Calculated properties

Q: What does PBEsol give for RbBiV2O6 in I-42m (remark: doubtful)?
A: The volume of the unit cell (20 atoms) is 225.6 Å³.